Calculated properties

VTa3Nb2C3 [P3m1] by r2SCAN → 300 K lattice-scattering resistivity in the basal plane 24.09 micro-ohm cm, c-axis resistivity due to electron-phonon scattering at room temperature 24.89 micro-ohm cm, electron-phonon interaction constant lambda 0.213, conduction-electron mean free path at room temperature 12.84 nm
BaCu2O3 [No. 65] by r2SCAN shifted to the HSE06 gap → refractive index along the a axis at 589 nm 3.18, n_b(589 nm) 2.36, refractive index n_c at 589 nm 1.88
hexagonal YCu5 (10-10) on tetragonal LaCuOSe (101) by r2SCAN+rVV10 → shortest distance across the interface 2.18 Å, interfacial dipole 0.02 eV
MgV2O5 [No. 63], for T = 300 K by r2SCAN+U → κ_ph 6.5 W m-1 K-1, lattice thermal conductivity without isotope scattering 6.5 W m-1 K-1, lattice thermal conductivity at a grain size of 100 nm 4.3 W m-1 K-1, lattice component of thermal diffusivity 2.7 mm²/s, constant-volume heat capacity 2.37 MJ/(m³ K), heat-capacity-weighted mean anharmonic linewidth relative to frequency (%) 2.6